Calculations on a Si_N center in Ba₂VN₃ in Cmce (site 8f at 0 0.1 0.37) with r2SCAN with HSE06 band edges yield a (+3/+2) defect level above the top of the valence band of 0.39 eV, a (+3/+2) defect level below the bottom of the conduction band of 2.01 eV, a (+2/+1) defect level below the bottom of the conduction band of 1.79 eV, a (+1/0) defect level above the top of the valence band of 0.91 eV and a (+1/0) defect level below the bottom of the conduction band of 1.49 eV.

Calculations on Gd₃MnB₇ in Cmcm with r2SCAN meta-GGA yield an elastic stiffness C11 of 293 GPa, an elastic stiffness C12 of 87.5 GPa, an elastic stiffness C13 of 76.0 GPa, an elastic stiffness C22 of 292 GPa, an elastic stiffness C23 of 72.2 GPa and an elastic stiffness C33 of 330 GPa.

Calculations on InGaSiF6 in P3m1 with r2SCAN meta-GGA yield an effective e33 along the optimum direction of 0.67 C/m2, a maximum d33 over all directions of 29.6 pC/N, a maximum shear piezoelectric coefficient d of 62.6 pC/N, an absolute hydrostatic piezoelectric constant dh of 47.4 pC/N, a largest longitudinal open-circuit electric field per unit uniaxial stress of 89.7 mV m/N and a maximum thickness-shear electromechanical coupling coefficient k² of 2.2 %.

With r2SCAN+U, we obtain for Rb₂Ni(H₂P₂O₇)₂·2H₂O in P1̄ (at 300 K) a size of cubic forces relative to harmonic forces in per cent for classical thermal motion of 16.